When LuAlO3 perovskite is calculated with r²SCAN+rVV10, the unit cell volume is 197.0 Å³, the number of atoms in the cell is 20 and the volume per atom is 9.850 Å³.
When rhombohedral ZrAl8C7 (R-3m, #166) is calculated with r²SCAN, the unit cell volume (hexagonal axes) is 559.7 Å³ and the number of atoms in the cell is 48.
When tetragonal Pt5CdSi (P4/mmm, #123) is calculated with PBEsol, the unit cell volume (Z = 1) is 109.2 Å³ and the volume per atom is 15.60 Å³.
We ran r²SCAN on orthorhombic BaZn2O3 (Pna21, #33) and found that its unit cell volume (24 atoms) is 354.5 Å³.
We ran HSEsol on monoclinic Tl3BrF2 (P21/m, #11) and found that its unit cell volume (12 atoms) is 320.2 Å³.
We ran MACE-MPA-0+D3(BJ) (machine-learned potential) on Na3As-type Li3P and found that its unit cell volume (Z = 2) is 108.8 Å³ and its volume per atom is 13.60 Å³.
When LiAuAs2I8 (P1) is calculated with r²SCAN, the unit cell volume (Z = 1) is 473.2 Å³.
When hexagonal Al2B2As3P (P-6m2, #187) is calculated with r²SCAN+D3(BJ), the unit cell volume is 148.4 Å³ and the number of atoms in the cell is 8.
We ran r²SCAN on tetragonal Pd4CuGaAs (P4/mmm, #123) and found that its unit cell volume is 105.3 Å³, its number of formula units Z is 1 and its volume per atom is 15.04 Å³.
When tetragonal Sr2TiNbO6 (P4/mmm, #123) is calculated with PET-MAD-S 1.6 (machine-learned potential), the unit cell volume is 125.9 Å³, the number of atoms in the cell is 10 and the volume per atom is 12.59 Å³.
When tetragonal Ag2CdGeTe4 (I-42m, #121) is calculated with r²SCAN+D3(BJ)-ATM+SOC, the unit cell volume (Z = 2) is 509.2 Å³.
We ran r²SCAN on tetragonal Y3Pd12Ag (P4/mmm, #123) and found that its unit cell volume is 268.3 Å³ and its number of atoms in the cell is 16.
We ran PBEsol on rhombohedral Hf2PdTe6 (R-3, #148) and found that its unit cell volume (hexagonal axes, 27 atoms) is 761.7 Å³.
We ran SCAN on tetragonal PbBrF (P4/nmm, #129) and found that its unit cell volume (Z = 2) is 133.7 Å³ and its volume per atom is 22.28 Å³.
We ran r²SCAN on rhombohedral YZrCo3Al (R3m, #160) and found that its unit cell volume (hexagonal axes) is 269.8 Å³, its number of formula units Z is 3 and its volume per atom is 14.99 Å³.
When trigonal Nb5TaC3N3 (P3m1, #156) is calculated with HSE06, the unit cell volume (Z = 1) is 128.4 Å³.